Calculations on triclinic magnesium metatitanate (P-1, triclinic) with DFT (r2SCAN) yield a conventional cell volume (10 atoms) of 141.9 Å³.
Calculations on CSe2 (Pa-3) with PET-OMat-S+D3(BJ) (machine-learned potential) yield a cell volume (Z = 4) of 356.2 Å³.
With DFT (r2SCAN), we obtain for tetragonal Ho₂PtGa₈ (P4/mmm, tetragonal) a unit cell volume (Z = 1) of 202.9 Å³.
Calculations on CsCl-type MgAg with DFT (PBEsol) yield a unit cell volume of 35.37 Å³ and a number of atoms in the cell of 2.
Calculations on trigonal B₄N₃P (P3m1, trigonal) with DFT (LDA) yield a cell volume V (Z = 1) of 56.29 Å³.
Calculations on Pd2Au2MoTe5 (P-3) with r2SCAN+rVV10 yield a cell volume (80 atoms) of 1904 Å³.
With PET-OMat-S (machine-learned potential), we obtain for Ti2Nb3MoC4 (P3m1) a unit cell volume (Z = 1) of 129.9 Å³.
With PET-OMat-S (machine-learned potential), we obtain for orthorhombic barium bromoiodide (Pnma, orthorhombic) a unit-cell volume (12 atoms) of 466.5 Å³.